Task: estimate the r²SCAN+rVV10 result for zinc-blende GeSi.
Answer: net magnetic moment 0.00 μB/formula unit

Q: What does r²SCAN+U give for Rb2GaNp3O12 (C2/m)?
A: The total magnetic moment is 0.00 μB per formula unit.

Task: estimate the rev-vdW-DF2+U result for rhombohedral Sc2CoFeO6 (R3, rhombohedral) (remark: other calculations of this phase find no net moment).
Answer: total magnetic moment 0.99 μB per formula unit

Q: What does r²SCAN give for cubic AuHg3 (Pm-3m, cubic)?
A: The total magnetic moment per formula unit is 0.00 μB.

Q: What does r²SCANh give for cubic Y(BH4)3 (Fm-3c, cubic)?
A: The magnetic moment is 0.00 μB per formula unit.

Q: What does r²SCAN give for Rb3(O2)F2 (Immm)?
A: The net moment per formula unit is 1.00 μB.

Task: estimate the r²SCAN+U result for tetragonal MgMn5O8 (I-4m2, tetragonal).
Answer: magnetic moment per formula unit 5.00 μB

Q: What does r²SCAN+U+rVV10 give for triclinic Ca2MnO2(OH)3 (P-1, triclinic)?
A: The total magnetic moment is 0.00 μB per formula unit.

Task: estimate the r²SCAN result for monoclinic WRe2Ni2Os (P2_1/m, monoclinic).
Answer: magnetic moment per formula unit 0.00 μB

Q: What does r²SCAN give for antiperovskite Mn3InN (Pm-3m)?
A: The net moment is 3.51 μB/formula unit.

Q: What does GGA-PBE give for LaInS3 (Pnma)?
A: The total magnetic moment is 0.00 μB per formula unit.

Task: estimate the r²SCAN result for tetragonal HfTi4N5 (I4/m, tetragonal).
Answer: magnetic moment 0.00 μB per formula unit

Task: estimate the r²SCAN+rVV10 result for orthorhombic Ca2Pt2Zn (Immm, orthorhombic).
Answer: total spin moment 0.00 μB/formula unit

Q: What does r²SCAN give for tetragonal Ta2TiO6 (P4_2/mnm, tetragonal) (remark: other calculations of this phase find no net moment)?
A: The magnetic moment is 1.98 μB/formula unit.

Task: estimate the r²SCAN+rVV10 result for orthorhombic CsDySiS4 (P2_12_12_1, orthorhombic) (remark: 4f moments left out).
Answer: magnetic moment 0.00 μB/formula unit

Q: What does r²SCAN give for monoclinic Hf5NbSi10As2 (P2_1/m, monoclinic)?
A: The total spin moment is 0.00 μB per formula unit.